DFT-r2SCAN predicts that Sr<sub>2</sub>MgNiIn<sub>6</sub> (P-3m1) has a reflection dip wavelength λ<sub>dip</sub> of 620 nm and a reflectivity at the dip of 55 %.